Crystal  Symmetry  Method  Remark  Result
Rb3CeY2O6  C2/m  r2SCAN+U  -  total magnetic moment per atom 0.08 μB per atom
ZnMn(SeO4)2  I-4m2  r2SCAN+U  without LO-TO splitting  ω_max(Γ) 882 cm^-1
glassy SiCaON (29 at.% Si, 11.3 at.% Ca, 40.6 at.% O and 19.1 at.% N)  -  r2SCAN+rVV10  a learned potential made the glass  harmonic specific heat at 100 K 0.254 kJ/(kg K); harmonic specific heat at 150 K 0.404 kJ/(kg K); harmonic specific heat at 200 K 0.528 kJ/(kg K); harmonic specific heat at 250 K 0.631 kJ/(kg K); harmonic specific heat at 300 K 0.715 kJ/(kg K); harmonic specific heat at 400 K 0.840 kJ/(kg K)
Ta3W4  I4/mmm  r²SCAN  -  elastic stiffness constant C11 443 GPa; elastic stiffness constant C12 185 GPa; elastic stiffness constant C13 182 GPa; elastic stiffness constant C33 398 GPa; elastic stiffness constant C44 107 GPa; elastic stiffness constant C66 108 GPa